First-principles data

formula  symmetry  theory  remark  result
LaVGe3  P6_3/mmc  r2SCAN  -  cell volume V (Z = 2) 197.3 Å³; volume per atom 19.73 Å³
AmI2  P2_1/c  PBEsol  -  unit cell volume 444.5 Å³; number of atoms in the cell 12; volume per atom 37.04 Å³
KLaSn2O6  P4/mmm  SevenNet-l3i5 (machine-learned potential)  -  cell volume V (10 atoms) 138.4 Å³
MgCdZnTe3  P3m1  PBEsol  -  unit cell volume (Z = 1) 151.6 Å³
BaRhPb  P4/nmm  PBE  -  cell volume (Z = 2) 184.6 Å³
KLiNiP2  Cmcm  r2SCAN  -  unit cell volume 378.6 Å³; number of atoms in the cell 20
CaPtP  P6_3/mmc  r2SCAN  -  volume of the unit cell (Z = 2) 120.1 Å³; volume per atom 20.01 Å³
BaNiIn  P-6m2  r2SCAN+rVV10  -  unit cell volume (3 atoms) 84.71 Å³
In4AlP4As  Imm2  r2SCAN+SOC  -  volume of the conventional unit cell 502.1 Å³; number of atoms in the cell 20; volume per atom 25.10 Å³
Gd4NiGa6Si6  Im-3m  PBE+U  -  cell volume V 621.9 Å³; number of formula units Z 2
VP  P6_3/mmc  r2SCAN+SOC  -  unit cell volume (8 atoms) 109.5 Å³; volume per atom 13.68 Å³
In13CmSe21  P1  r2SCAN+rVV10  -  cell volume V 934.5 Å³; number of atoms in the cell 35; volume per atom 26.70 Å³
Fe4Ir2GaSn  P-4m2  PBEsol  -  volume of the conventional unit cell 106.5 Å³; number of atoms in the cell 8
HfMoN2  P-6m2  WC  -  unit cell volume (4 atoms) 49.92 Å³
Pb2Sn6Se5S3  Cm  rev-vdW-DF2  -  cell volume 851.1 Å³; number of atoms in the cell 32
CoAlCl6  C2/m  optB88-vdW  -  cell volume 662.4 Å³; number of atoms in the cell 32
Cu3TaSe3S  R3m  PET-OMAD-S+D3(BJ) (machine-learned potential)  -  unit cell volume (hexagonal axes, Z = 3) 480.3 Å³
Ti4N2O5  I4cm  r2SCAN+D3(BJ)-ATM  -  cell volume (88 atoms) 851.5 Å³
C17H14O3  Cmc21  r2SCAN+rVV10  -  cell volume V 1201 Å³; number of formula units Z 4
La4Te3S5  P2  PET-OMAD-S (machine-learned potential)  -  unit cell volume 311.8 Å³; number of formula units Z 1; volume per atom 25.98 Å³
SnGeN2  I-42d  PBEsol  -  unit cell volume 226.7 Å³; number of atoms in the cell 16
Heusler Ru2MnSn  -  MACE-MPA-0 (machine-learned potential)  not the ground state  volume of the unit cell 244.2 Å³; number of atoms in the cell 16
MgTe  Fm-3m  LDA  -  unit cell volume 203.6 Å³; number of atoms in the cell 8
Ba3In2O4S2  I4/mmm  PBEsol  -  cell volume (Z = 2) 430.8 Å³; volume per atom 19.58 Å³